Calculations on Na3Ge3TaSi2O14 in P321 with DFT-r2SCAN yield a volume of the conventional unit cell of 287.0 Å³ and a number of formula units Z of 1.
With HSE03, we obtain for Cd<sub>2</sub>HgSSe<sub>2</sub> in P3m1, #156 a volume of the conventional unit cell (6 atoms) of 168.3 Å³.
Calculations on C<sub>10</sub>H<sub>4</sub>Cl<sub>2</sub>N<sub>4</sub>S<sub>4</sub> in P2<sub>1</sub>/c, #14 with rVV10 yield a volume of the conventional unit cell (Z = 2) of 690.2 Å³ and a volume per atom of 14.38 Å³.
Calculations on NiCuAl5 in R3m with PET-OMat-S (machine-learned potential) yield a volume of the conventional unit cell (hexagonal axes) of 303.6 Å³ and a number of atoms in the cell of 21.